First-principles data

[rev-vdW-DF2] rhombohedral H4Na4O (space group R3m): magnetic moment = 0.00 μB per formula unit
[DFT (r2SCAN)] rhombohedral manganese rhodium telluride (Mn4Rh3Te4) (space group R3m): magnetic moment = 17.34 μB per formula unit
[r2SCAN+U] tetragonal Ag2Cu2Fe5NaSe10 (space group I-4): net moment = 0.00 μB/formula unit
[DFT (r2SCAN)] tetragonal KLiBi2 intermetallic (space group P4/mmm): magnetic moment = 0.00 μB/formula unit
[DFT (r2SCAN)] orthorhombic sodium aluminum fluoride (NaAl2F7) (space group Imma): net magnetic moment per formula unit = 0.00 μB
[r2SCAN+rVV10] trigonal GeHfTe4 (space group P-3m1): net moment = 0.00 μB per formula unit
[r2SCAN+rVV10] monoclinic AsTe3Zr3 (space group P2_1/m): net magnetic moment = 0.00 μB/formula unit
[r2SCAN+rVV10] BaCaIn4As2P2 (space group P-3m1): total spin moment = 0.00 μB/formula unit
[DFT (r2SCAN)] Rb4CaF5 (space group I4/m): magnetic moment = 0.00 μB/formula unit
[r2SCAN+rVV10] cubic ArBr6Cs2Pd (space group Fm-3m): magnetic moment per formula unit = 0.00 μB
[DFT (r2SCAN)] monoclinic sodium cerium gold selenide (Na2CeAu2Se4) (space group C2/m): total spin moment per formula unit = 0.00 μB
[r2SCAN+rVV10] rhombohedral Eu2IP (space group R-3m): net magnetic moment = 14.0 μB/formula unit
[DFT (PBEsol)] Nd3SnN (space group Pm-3m) (remark: other calculations of this phase find no net moment): total magnetic moment = 10.87 μB/formula unit
[DFT (r2SCAN)] rhombohedral C2OS2U5 (space group R3m) (remark: the magnetic order is undecided): total spin moment per formula unit = 7.04 μB
[DFT (r2SCAN)] tetragonal lanthanum indium oxide (La4In2O) (space group I4/mmm): total magnetic moment = 0.00 μB/formula unit
[r2SCAN-L] tetragonal MnPt6In intermetallic (space group P4/mmm): total spin moment per formula unit = 4.38 μB